Simulation summary

trigonal CaO$_{2}$H$_{2}$(0001) with a cubic YZn(100) overlayer, fit 2 by r2SCAN+rVV10 (remark: this method failed a lab check: work of separation) → work of interfacial separation 0.805 J m-2
cubic BaSnO$_{3}$(110) with a monoclinic Cu$_{2}$SiS$_{3}$(010) overlayer by r2SCAN+rVV10 → work of interfacial separation 1.67 J m-2, shortest interatomic distance across the interface 1.63 Å, interfacial dipole shift 0.842 eV
SnO$_{2}$(110)–Na(110) interface by r2SCAN+rVV10 (remark: this method failed its lab check) → work of separation (WoS) 1.91 J m-2, W$_{ad}$ (capped at 2γ_metal) 0.53 J m-2, θ$_{c}$ 0 °
face-centered cubic Al(111) with a cubic ScAl$_{3}$(111) overlayer, fit 2 by r2SCAN+rVV10 → work of interfacial separation 2.34 J m-2, shortest interatomic distance across the interface 2.83 Å, contact potential difference V$_{CPD}$ 0.298 eV
B-terminated ZrB$_{2}$(0001)–Cu(111) interface by r2SCAN+rVV10 → work of separation (WoS) 4.13 J m-2, W$_{ad}$ (capped at 2γ_metal) 3.71 J m-2, θ$_{c}$ 0 °, interfacial distance 1.84 Å
Y$_{2}$SiO$_{5}$(001)–Rh(001) interface by r2SCAN+rVV10 (remark: this method failed a lab check: a work of adhesion's change between two substrates) → work of separation (WoS) 1.34 J m-2, W$_{ad}$ (capped at 2γ_metal) 1.34 J m-2, θ$_{c}$ 124 °
Pt3Sn(111) on NbN(001) (rock salt structure) by r2SCAN+rVV10 → work of separation (WoS) 2.48 J m-2, W$_{ad}$ (capped at 2γ_metal) 2.48 J m-2, θ$_{c}$ 63.0 °, interfacial distance 2.18 Å
cubic PbF$_{2}$(110) with a cubic LaSb(100) overlayer by r2SCAN+rVV10 (remark: this method failed a lab check: work of separation) → work of interfacial separation 0.78 J m-2
Fm-3m SnF3(100) on F-43m TbNiSb(110), fit 3 by r2SCAN+rVV10 → work of interfacial separation 2.12 J m-2, shortest interatomic distance across the interface 2.14 Å, interfacial dipole shift 1.46 eV
Im-3m Na(100) on Pnma PtSi(100), fit 2 by r2SCAN+rVV10 → work of interfacial separation 1.66 J m-2, shortest interatomic distance across the interface 2.71 Å, contact potential difference V$_{CPD}$ -2.50 eV
MoC(10$\bar{1}$0)–K(110) interface by r2SCAN+rVV10 → work of separation (WoS) 1.40 J m-2, W$_{ad}$ (capped at 2γ_metal) 0.265 J m-2, θ$_{c}$ 0 °, interfacial distance 2.48 Å
cubic Rb$_{2}$Se(111) with an orthorhombic AuSn$_{4}$(001) overlayer by r2SCAN+rVV10 (remark: this method failed a lab check: work of separation) → work of interfacial separation 0.37 J m-2
cubic CsPbCl$_{3}$(110) with a rhombohedral RbErO$_{2}$(10$\bar{1}$1) overlayer by r2SCAN+rVV10 → work of interfacial separation 0.85 J m-2, shortest interatomic distance across the interface 2.20 Å, interfacial dipole shift -2.26 eV
Fm-3m Al(110) on Fddd Sc2Te3(001) by r2SCAN+rVV10 (remark: this method failed a lab check: work of separation) → work of interfacial separation 0.65 J m-2
tetragonal CuAl$_{2}$(211) with a rock-salt ThGe(100) overlayer by r2SCAN+rVV10 → work of interfacial separation 2.07 J m-2, shortest interatomic distance across the interface 2.34 Å, contact potential difference V$_{CPD}$ -0.379 eV
cubic NaCl(100) with a cubic Ge(110) overlayer, fit 2 by r2SCAN+rVV10 → work of interfacial separation 0.227 J m-2, shortest interatomic distance across the interface 3.04 Å, interfacial dipole shift 0.347 eV
α-Bi$_{2}$Ti$_{4}$O$_{11}$(100) with a trigonal Ta$_{2}$C(10$\bar{1}$0) overlayer by r2SCAN+rVV10 (remark: this method failed a lab check: work of separation) → work of interfacial separation 3.41 J m-2
Li$_{3}$PO$_{4}$(010)–Ru(0001) interface by r2SCAN+rVV10 (remark: this method failed a lab check: a work of adhesion's change between two substrates) → work of separation (WoS) 0.83 J m-2, W$_{ad}$ (capped at 2γ_metal) 0.83 J m-2, θ$_{c}$ 138 °
AlF$_{3}$(01$\bar{1}$2)–Pb(111) interface by r2SCAN+rVV10 (remark: this method failed a lab check: a work of adhesion's change between two substrates) → work of separation (WoS) 0.23 J m-2, W$_{ad}$ (capped at 2γ_metal) 0.23 J m-2, θ$_{c}$ 120 °
C2/c Pd5B2(201) on I-42m Zr3GeO8(103) by r2SCAN+rVV10 (remark: this method failed a lab check: work of separation) → work of interfacial separation 2.15 J m-2
cubic HoTe(100) with a hexagonal Ru(10$\bar{1}$0) overlayer by r2SCAN+rVV10 → work of interfacial separation 3.11 J m-2, shortest interatomic distance across the interface 2.69 Å, contact potential difference V$_{CPD}$ 1.59 eV
I4/mmm WSi2(001) on Pm-3m ThRh3(100) by r2SCAN+rVV10 → work of interfacial separation 5.50 J m-2, shortest interatomic distance across the interface 2.23 Å, contact potential difference V$_{CPD}$ -0.29 eV
tetragonal V$_{8}$N(100) with a bcc Cr(100) overlayer by r2SCAN+rVV10 → work of interfacial separation 4.24 J m-2, shortest interatomic distance across the interface 2.32 Å
Rh(111) on WO3(010) (monoclinic tungsten trioxide structure) by r2SCAN+rVV10 (remark: this method failed a lab check: a work of adhesion's change between two substrates) → work of separation (WoS) 0.800 J m-2, W$_{ad}$ (capped at 2γ_metal) 0.801 J m-2, θ$_{c}$ 134 °